Simulation summary

At the r2SCAN+rVV10 level, C:H glass (30 at.% H, ρ = 2.425 g/cm³) (remark: a learned potential made the glass; the glass is under strong stress) shows a system pressure of 14.3 GPa.

According to r2SCAN+rVV10, Si:H glass (43 at.% H, ρ = 1.873 g/cm³) (remark: a learned potential made the glass) has a system pressure of 2.9 GPa.